First-principles data

formula & symmetry & theory & result \\
\hline
Zn2SiO4 (zinc silicate) & R-3 & AM05 & volume of the conventional unit cell (hexagonal axes) 1576 Å³; number of atoms in the cell 126 \\
V7Mo intermetallic & I4/mmm & OFR2 & unit-cell volume (Z = 2) 213.8 Å³ \\
Zn3HgSSeTe2 & Fmm2 & r2SCAN & unit-cell volume 1680 Å³; number of formula units Z 8 \\
BaCaTi2O6 (barium calcium titanium oxide) & Pmm2 & MACE-MPA-0+D3(BJ) (machine-learned potential) & conventional cell volume (10 atoms) 123.5 Å³; volume per atom 12.35 Å³ \\
K3Ag3As2 (potassium silver arsenide) & R-3m & r2SCAN+D4 & unit cell volume (hexagonal axes, 24 atoms) 651.8 Å³ \\
h-TiAl2 & - & PBEsol & unit-cell volume 186.8 Å³; number of atoms in the cell 12 \\
1T-titanium(IV) sulfide & - & HSE06+D3(BJ) & cell volume (Z = 1) 53.60 Å³ \\
RbMoTeO6 & P312 & r2SCAN & unit cell volume (Z = 1) 152.1 Å³; volume per atom 16.90 Å³ \\
Sr5NiBi2 intermetallic & Pbam & r2SCAN+rVV10 & volume of the unit cell (Z = 2) 562.1 Å³ \\
MgCd2Sn2Se5 & R3m & HSE06 & unit cell volume (hexagonal axes, Z = 3) 726.5 Å³ \\
PtSn2S5Se & P3m1 & rVV10 & cell volume 203.1 Å³; number of atoms in the cell 9; volume per atom 22.57 Å³ \\
RbCdSbBr3Cl3 & P1 & SOGGA & cell volume (9 atoms) 309.0 Å³ \\
MgZr4O9 (magnesium zirconium oxide) & P4/n & HSE06 & cell volume V (Z = 2) 317.2 Å³; volume per atom 11.33 Å³ \\
MgLaZn2In intermetallic & I-4m2 & PET-MAD-S 1.6 (machine-learned potential) & unit cell volume 219.7 Å³; number of formula units Z 2; volume per atom 21.97 Å³ \\
KDyTe2 & R-3m & SevenNet-l3i5 (machine-learned potential) & cell volume (hexagonal axes) 434.6 Å³; number of atoms in the cell 12 \\
Ga3AlO6 (gallium aluminum oxide) & R3 & GFN1-xTB (tight binding) & volume of the unit cell (hexagonal axes) 309.9 Å³; number of atoms in the cell 30 \\
HfTiBr5Cl3 & P1 & PBE+D3(BJ) & unit-cell volume 291.5 Å³; number of atoms in the cell 10; volume per atom 29.15 Å³ \\
Pb4SnSe2Te3 & R3m & PBEsol & volume of the conventional unit cell (hexagonal axes, 30 atoms) 926.0 Å³; volume per atom 30.87 Å³ \\
Ta3SnO8 (tantalum tin oxide) & P2 & PET-OMat-S (machine-learned potential) & unit cell volume 156.5 Å³; number of atoms in the cell 12; volume per atom 13.04 Å³ \\
Zr4Se3S5 & Cm & HSE06+D3(BJ) & unit cell volume 543.3 Å³; number of formula units Z 2 \\
Hf(HPO3)2 & P2_1/c & r2SCAN+rVV10 & unit cell volume 323.2 Å³; number of atoms in the cell 22; volume per atom 14.69 Å³ \\
rock-salt GeSe & Fm-3m & WC & unit cell volume 172.7 Å³; number of atoms in the cell 8; volume per atom 21.59 Å³ \\
Zr2NbN (zirconium niobium nitride) & P6_3/mmc & r2SCAN & cell volume (8 atoms) 134.9 Å³; volume per atom 16.86 Å³ \\
Li2Pb2Se3 & C2/m & r2SCAN & unit cell volume (14 atoms) 362.8 Å³ \\
MgLi2GeS4 & I-42m & r2SCAN-L & volume of the conventional unit cell (16 atoms) 324.2 Å³ \\
ThTeSe & Pnma & r2SCAN+rVV10 & volume of the conventional unit cell 336.4 Å³; number of formula units Z 4 \\
Ge2Sb2Te5 (GST-225) & Cm & PBEsol & unit cell volume 538.4 Å³; number of formula units Z 2; volume per atom 29.91 Å³ \\
Zn3Al2Te6 (zinc aluminum telluride) & Pmm2 & HSEsol & volume of the unit cell 324.7 Å³; number of formula units Z 1 \\
PtAgCuGa & Pmmm & SevenNet-l3i5 (machine-learned potential) & cell volume V (Z = 1) 59.85 Å³ \\
IrReAs2Te2 & P-1 & r2SCAN+rVV10 & volume of the conventional unit cell (12 atoms) 242.6 Å³ \\
InGaAl2N4 (indium gallium aluminum nitride) & Cm & PBEsol & volume of the conventional unit cell 190.0 Å³; number of formula units Z 2 \\
VMo2 intermetallic & I4/mmm & PET-OMat-S (machine-learned potential) & unit cell volume (Z = 2) 89.59 Å³ \\